Calculated properties

Calculations on zinc blende SnGe with r2SCAN yield a unit-cell volume (8 atoms) of 230.0 Å³ and a volume per atom of 28.75 Å³.